We ran DFT-PBEsol on NiPtZn10 (space group Imm2) and found that its cell volume V (24 atoms) is 320.7 Å³.
When NiPdSi2 (space group P4mm) is calculated with r²SCAN+rVV10, the cell volume V (Z = 1) is 50.84 Å³.
When Ni4P2Zr (space group P42/mnm) is calculated with DFT-PBE, the cell volume V (Z = 2) is 172.6 Å³.
When BaMnSbSn (space group Cmcm) is calculated with DFT-HSE06, the cell volume V is 492.7 Å³ and the number of formula units Z is 4.
When silver tantalate (space group R-3c) is calculated with DFT-r2SCAN, the cell volume V (hexagonal axes, Z = 6) is 363.3 Å³.
We ran DFT-r2SCAN on MgNScZr2 (space group P4/mmm) and found that its cell volume V is 91.60 Å³ and its number of formula units Z is 1.
When AgAlCuGaO4 (space group I-4) is calculated with DFT-HSE06, the cell volume V is 197.3 Å³ and the number of formula units Z is 2.
We ran DFT-r2SCAN on C3Fe17Gd2 (space group R-3m) and found that its cell volume V (hexagonal axes, 66 atoms) is 829.6 Å³.
When Al(N3)Cl2 (space group C2/m) is calculated with r²SCAN+rVV10, the cell volume V (Z = 4) is 421.2 Å³.
When AlInPSb (space group P-4m2) is calculated with PET-MAD-S 1.6 (machine-learned potential), the cell volume V (8 atoms) is 218.1 Å³.
We ran r²SCANh on C5Ga2Mg2N10 (space group P-1) and found that its cell volume V (19 atoms) is 251.9 Å³.
When AlInN4Sc2 (space group Pmmm) is calculated with PET-MAD-S 1.6 (machine-learned potential), the cell volume V is 87.49 Å³ and the number of atoms in the cell is 8.
We ran DFT-r2SCAN on Bi3Cl4LaO4 (space group Amm2) and found that its cell volume V is 461.0 Å³ and its number of formula units Z is 2.
We ran DFT-r2SCAN on Cu2Ge4La3Pt2 (space group Immm) and found that its cell volume V (Z = 2) is 458.3 Å³ and its volume per atom is 20.83 Å³.
We ran MEAM (force field) on CoFe2Mn (space group Cmmm) and found that its cell volume V (8 atoms) is 93.58 Å³.
We ran DFT-r2SCAN on Ca5Mn8O24Sr3 (space group Pmc21) and found that its cell volume V is 840.0 Å³ and its number of formula units Z is 2.
We ran MACE-MPA-0 (machine-learned potential) on CrOs2S8W5 (space group P1) and found that its cell volume V is 248.9 Å³ and its number of formula units Z is 1.
When Mg2In2Se5 (space group P-3m1) is calculated with DFT-r2SCAN, the cell volume V (9 atoms) is 236.3 Å³.
When Cd7S5Se2 (space group R3m) is calculated with DFT-PBEsol, the cell volume V (hexagonal axes) is 1081 Å³ and the number of formula units Z is 3.
We ran r²SCAN+rVV10 on K3ScCl6 (space group P21/c) and found that its cell volume V is 1088 Å³ and its number of atoms in the cell is 40.
We ran vdW-DF-cx on GeReS2Se (space group P21/c) and found that its cell volume V is 784.8 Å³ and its number of formula units Z is 8.
We ran PET-OMat-S (machine-learned potential) on AlAsIn3P3 (space group P3m1) and found that its cell volume V is 205.5 Å³ and its number of formula units Z is 1.
We ran vdW-DF2 on Rh5Ni (space group P4/mmm) and found that its cell volume V (Z = 1) is 88.58 Å³.
We ran r²SCAN+rVV10 on Ba3Nb2S9 (space group P21/c) and found that its cell volume V (Z = 4) is 1416 Å³ and its volume per atom is 25.29 Å³.
When hydrogen iodide (space group Pnma) is calculated with PET-OMat-S+D3(BJ) (machine-learned potential), the cell volume V (8 atoms) is 217.7 Å³ and the volume per atom is 27.21 Å³.
We ran DFT-PBEsol on B3BeC2Tm2 (space group Pmc21) and found that its cell volume V is 166.9 Å³ and its number of formula units Z is 2.
When B3As2Sb (space group P3m1) is calculated with DFT (LDA), the cell volume V is 87.75 Å³, the number of formula units Z is 1 and the volume per atom is 14.62 Å³.
When Br3ClCsCu2Tl (space group P1) is calculated with DFT-PBEsol, the cell volume V (Z = 1) is 261.7 Å³ and the volume per atom is 32.71 Å³.
We ran r²SCAN+rVV10 on Ti7C4O4 (space group P-3m1) and found that its cell volume V is 154.7 Å³ and its number of atoms in the cell is 15.
When La17Sn6WO36 (space group P1) is calculated with DFT-r2SCAN, the cell volume V is 1052 Å³ and the number of formula units Z is 1.
When orthorhombic tin selenide (space group Pnma) is calculated with optB86b-vdW, the cell volume V is 216.1 Å³, the number of atoms in the cell is 8 and the volume per atom is 27.01 Å³.
We ran MACE-MPA-0 (machine-learned potential) on Nb3Ta (space group Pm-3n) and found that its cell volume V (8 atoms) is 149.4 Å³.